- ZrSe2 [#164], temperature: 300: derived from AMSET without the carriers' screening of phonons (r²SCAN's bands fitted to HSE06's, with spin-orbit coupling), and from the phonons' Boltzmann equation (r²SCAN+rVV10) zT_max (n-type, 300 K, calculated κ_lat) 0.04